First-principles data

Calculations on Ba4La2Ti3Nb2O18 in #166 with DFT-r2SCAN yield a mean atomic volume of 13 Å^3/atom.